Simulation summary

[r2SCAN+rVV10] LiUBr6 (C2): abs(m_spin) on U (SOC) = 1.09 μB
[r²SCAN] full-Heusler Rh2MnSb (Fm-3m): abs(m_spin) on Rh (SOC) = 0.65 μB, abs(m_spin) on Mn (SOC) = 4.08 μB, net spin magnetic moment including spin–orbit interaction = 5.53 μB per formula unit
[r²SCAN] TiFePt6 (P4/mmm): abs(m_spin) on Fe (SOC) = 3.62 μB
[r²SCAN] Ni14RuIr (Amm2): abs(m_spin) on Ru (SOC) = 0.83 μB, abs(m_spin) on Ir (SOC) = 0.42 μB, net spin magnetic moment including spin–orbit interaction = 11.58 μB per formula unit